DFT results

## LuPdGa2 (Cmcm)
DFT-r2SCAN results
shear modulus G: 57.1 GPa
elastic modulus: 147 GPa
Poisson's ratio σ: 0.28
density: 9.91 g/cm³
bulk modulus −V(∂P/∂V): 113 GPa
elastic anisotropy (universal index): 0.58